Simulation summary

| compound | symmetry | functional | result |
|---|---|---|---|
| La2Fe5C4 | Fmmm, No. 69 | r²SCAN | electrons per atom (filled shells, La 5d) 2.3; electrons per atom (filled shells, La 4f) 0.3; band centre from the Fermi level (filled shells, La 4f) -2.22 eV; electrons per atom (filled shells, Fe 3d) 6.7; band centre from the Fermi level (filled shells, Fe 3d) -2.82 eV; electrons per atom (filled shells, C 2p) 3.3 |
| Ca2Zn15In2 | R-3m, No. 166 | r²SCAN | electrons per atom (filled shells, Zn 3d) 10; band centre from the Fermi level (filled shells, Zn 3d) -7.79 eV; electrons per atom (filled shells, In 5s) 1.5; band centre from the Fermi level (filled shells, In 5s) -6.19 eV; electrons per atom (filled shells, In 5p) 3.4; band centre from the Fermi level (filled shells, In 5p) -3.72 eV |
| Ce4SnSe3 | I4/mmm, No. 139 | r2SCAN+rVV10 | electrons per atom (filled shells, Ce 5d) 2.0; electrons per atom (filled shells, Ce 4f) 1.2; band centre from the Fermi level (filled shells, Ce 4f) -0.55 eV; electrons per atom (filled shells, Sn 5s) 1.3; band centre from the Fermi level (filled shells, Sn 5s) -7.14 eV; electrons per atom (filled shells, Sn 5p) 2.9 |
| NH4PbI3 | Pnma | r2SCAN+rVV10 | electrons per atom (filled shells, Pb 6p) 1.6; band centre from the valence band top (filled shells, Pb 6p) -2.96 eV; electrons per atom (filled shells, I 5p) 5.4; band centre from the valence band top (filled shells, I 5p) -1.46 eV |
| LaCo2SbAs | P4/nmm, No. 129 | r²SCAN | electrons per atom (filled shells, As 4p) 3.5; band centre from the Fermi level (filled shells, As 4p) -3.94 eV |
| Mg2Ru3Ga5 | C2/c, No. 15 | r²SCAN | electrons per atom (filled shells, Ru 4d) 7.6; band centre from the Fermi level (filled shells, Ru 4d) -2.23 eV; electrons per atom (filled shells, Ga 4s) 1.1; band centre from the Fermi level (filled shells, Ga 4s) -6.92 eV; electrons per atom (filled shells, Ga 4p) 2.2; band centre from the Fermi level (filled shells, Ga 4p) -3.84 eV |
| Pb3As2Se6 | P-3, No. 147 | r2SCAN+rVV10 | electrons per atom (filled shells, Pb 6s) 2.0; band centre from the valence band top (filled shells, Pb 6s) -7.92 eV; electrons per atom (filled shells, Pb 6p) 1.6; electrons per atom (filled shells, As 4s) 1.8; band centre from the valence band top (filled shells, As 4s) -11.59 eV; electrons per atom (filled shells, As 4p) 2.9 |
| Ta5GaSi2 | I4/mcm, No. 140 | r²SCAN | electrons per atom (filled shells, Ta 5d) 4.1; band centre from the Fermi level (filled shells, Ta 5d) -2.61 eV; electrons per atom (filled shells, Ga 4s) 1.1; band centre from the Fermi level (filled shells, Ga 4s) -7.58 eV; electrons per atom (filled shells, Ga 4p) 2.5; band centre from the Fermi level (filled shells, Ga 4p) -3.18 eV |
| cesium uranyl bromide | P21/c, No. 14 | r2SCAN+rVV10 | electrons per atom (filled shells, O 2p) 4.4; band centre from the valence band top (filled shells, O 2p) -3.00 eV; electrons per atom (filled shells, Br 4p) 5.4; band centre from the valence band top (filled shells, Br 4p) -0.88 eV |
| In5As3S3 | Pmm2, No. 25 | r2SCAN+rVV10 | electrons per atom (filled shells, In 5s) 1.0; band centre from the valence band top (filled shells, In 5s) -6.11 eV; electrons per atom (filled shells, In 5p) 1.6; electrons per atom (filled shells, As 4s) 1.5; band centre from the valence band top (filled shells, As 4s) -10.65 eV; electrons per atom (filled shells, As 4p) 3.8 |
| LiYMg2S4 | P2/m, No. 10 | r²SCAN | electrons per atom (filled shells, Y 4d) 1.8; electrons per atom (filled shells, S 3p) 5.2; band centre from the valence band top (filled shells, S 3p) -1.99 eV |
| La3NiIn | C2/m, No. 12 | r²SCAN | electrons per atom (filled shells, In 5s) 1.2; band centre from the Fermi level (filled shells, In 5s) -5.41 eV; electrons per atom (filled shells, In 5p) 2.1; band centre from the Fermi level (filled shells, In 5p) -1.43 eV |
| aluminium selenide | Cc, No. 9 | r2SCAN+rVV10 | electrons per atom (filled shells, Al 3p) 1.6; electrons per atom (filled shells, Se 4p) 4.6; band centre from the valence band top (filled shells, Se 4p) -2.55 eV |
| FeAsO2Cl | P21/m | r2SCAN+U | electrons per atom (filled shells, O 2p) 5.0; band centre from the valence band top (filled shells, O 2p) -4.38 eV; electrons per atom (filled shells, Cl 3p) 5.6; band centre from the valence band top (filled shells, Cl 3p) -3.20 eV |
| MgNbCo2 | P4/mmm, No. 123 | r²SCAN | electrons per atom (filled shells, Nb 4d) 4.5; band centre from the Fermi level (filled shells, Nb 4d) -2.90 eV; electrons per atom (filled shells, Co 3d) 7.9; band centre from the Fermi level (filled shells, Co 3d) -2.22 eV |
| Tl3Ba2US6 | C2/m, No. 12 | r2SCAN+rVV10 | electrons per atom (filled shells, U 5f) 2.8; band centre from the valence band top (filled shells, U 5f) -0.77 eV; electrons per atom (filled shells, S 3p) 4.8; band centre from the valence band top (filled shells, S 3p) -1.86 eV |
| ScFeBC | P4/nmm | r²SCAN | electrons per atom (filled shells, Sc 3d) 1.7; band centre from the Fermi level (filled shells, Sc 3d) -2.97 eV; electrons per atom (filled shells, Fe 3d) 6.8; band centre from the Fermi level (filled shells, Fe 3d) -2.50 eV; electrons per atom (filled shells, B 2p) 2.6; electrons per atom (filled shells, C 2p) 3.4 |
| Rb2Zn5Sb4 | Cmcm, No. 63 | r2SCAN+rVV10 | electrons per atom (filled shells, Rb 4p) 6.0; band centre from the Fermi level (filled shells, Rb 4p) -12.25 eV; electrons per atom (filled shells, Zn 3d) 10; band centre from the Fermi level (filled shells, Zn 3d) -7.57 eV; electrons per atom (filled shells, Sb 5s) 1.8; band centre from the Fermi level (filled shells, Sb 5s) -9.42 eV |
| CaCu2Si | Cmcm | r²SCAN | electrons per atom (filled shells, Cu 3d) 9.7; band centre from the Fermi level (filled shells, Cu 3d) -3.52 eV; electrons per atom (filled shells, Si 3p) 3.8; band centre from the Fermi level (filled shells, Si 3p) -3.39 eV |
| Mo2Cr3C2 | C2/m, No. 12 | r²SCAN | electrons per atom (filled shells, Mo 4d) 5.1; band centre from the Fermi level (filled shells, Mo 4d) -3.13 eV; electrons per atom (filled shells, Cr 3d) 5.1; band centre from the Fermi level (filled shells, Cr 3d) -2.71 eV; electrons per atom (filled shells, C 2p) 3.3; band centre from the Fermi level (filled shells, C 2p) -5.28 eV |
| LaYIn4 | Imm2, No. 44 | r²SCAN | electrons per atom (filled shells, In 5s) 1.0; band centre from the Fermi level (filled shells, In 5s) -5.90 eV; electrons per atom (filled shells, In 5p) 2.1; band centre from the Fermi level (filled shells, In 5p) -2.63 eV |
| Nb6MnGa2 | P-62m, No. 189 | r²SCAN | electrons per atom (filled shells, Ga 4p) 2.3; band centre from the Fermi level (filled shells, Ga 4p) -2.50 eV |
| YRhIr2B | P4/mmm, No. 123 | r²SCAN | electrons per atom (filled shells, Y 4d) 2.0; band centre from the Fermi level (filled shells, Y 4d) -3.07 eV; electrons per atom (filled shells, Rh 4d) 8.3; band centre from the Fermi level (filled shells, Rh 4d) -2.80 eV; electrons per atom (filled shells, Ir 5d) 7.9; band centre from the Fermi level (filled shells, Ir 5d) -3.05 eV |
| Ba2Rh3PtSb4 | P-4m2 | r²SCAN | electrons per atom (filled shells, Ba 5p) 6.0; band centre from the Fermi level (filled shells, Ba 5p) -13.32 eV; electrons per atom (filled shells, Rh 4d) 8.6; band centre from the Fermi level (filled shells, Rh 4d) -2.27 eV; electrons per atom (filled shells, Pt 5d) 9.2; band centre from the Fermi level (filled shells, Pt 5d) -3.38 eV |
| C3H12N12O2 | P-1 | r2SCAN+rVV10 | electrons per atom (filled shells, N 2p) 3.3; band centre from the valence band top (filled shells, N 2p) -4.66 eV |
| C10H14B2Cl4MnN2O4 | P-1, No. 2 | r2SCAN+rVV10 | electrons per atom (filled shells, B 2p) 1.2; band centre from the valence band top (filled shells, B 2p) -6.48 eV; electrons per atom (filled shells, C 2p) 2.6; band centre from the valence band top (filled shells, C 2p) -5.97 eV; electrons per atom (filled shells, O 2p) 4.9; band centre from the valence band top (filled shells, O 2p) -5.83 eV |
| LuFeC2 | Amm2, No. 38 | r²SCAN | electrons per atom (filled shells, Lu 5d) 2.1; band centre from the Fermi level (filled shells, Lu 5d) -4.33 eV; electrons per atom (filled shells, Lu 4f) 14; band centre from the Fermi level (filled shells, Lu 4f) -4.88 eV; electrons per atom (filled shells, Fe 3d) 6.7; band centre from the Fermi level (filled shells, Fe 3d) -2.73 eV |
| Li2YPO | P4/mmm, No. 123 | r²SCAN | electrons per atom (filled shells, Y 4d) 1.9; band centre from the valence band top (filled shells, Y 4d) -3.06 eV; electrons per atom (filled shells, P 3p) 4.3; band centre from the valence band top (filled shells, P 3p) -1.75 eV; electrons per atom (filled shells, O 2p) 5.2; band centre from the valence band top (filled shells, O 2p) -3.88 eV |
| HfSb | P213, No. 198 | r²SCAN | electrons per atom (filled shells, Hf 5d) 3.2; band centre from the Fermi level (filled shells, Hf 5d) -2.39 eV; electrons per atom (filled shells, Sb 5s) 1.5; band centre from the Fermi level (filled shells, Sb 5s) -10.08 eV; electrons per atom (filled shells, Sb 5p) 3.5; band centre from the Fermi level (filled shells, Sb 5p) -3.61 eV |
| ZrNi4Ga2Al | R-3m, No. 166 | r²SCAN | electrons per atom (filled shells, Zr 4d) 3.1; band centre from the Fermi level (filled shells, Zr 4d) -2.39 eV; electrons per atom (filled shells, Ni 3d) 8.9; band centre from the Fermi level (filled shells, Ni 3d) -2.22 eV; electrons per atom (filled shells, Ga 4s) 1.2; band centre from the Fermi level (filled shells, Ga 4s) -7.50 eV |
| ZnPdBr6 | C2/m, No. 12 | r2SCAN+rVV10 | electrons per atom (filled shells, Zn 3d) 10; band centre from the valence band top (filled shells, Zn 3d) -5.75 eV; electrons per atom (filled shells, Pd 4d) 8.5; band centre from the valence band top (filled shells, Pd 4d) -3.58 eV; electrons per atom (filled shells, Br 4p) 5.3; band centre from the valence band top (filled shells, Br 4p) -1.81 eV |
| V2CoPt | P4/mmm | r²SCAN | electrons per atom (filled shells, V 3d) 3.9; band centre from the Fermi level (filled shells, V 3d) -1.85 eV; electrons per atom (filled shells, Co 3d) 7.8; band centre from the Fermi level (filled shells, Co 3d) -2.01 eV; electrons per atom (filled shells, Pt 5d) 8.8; band centre from the Fermi level (filled shells, Pt 5d) -4.60 eV |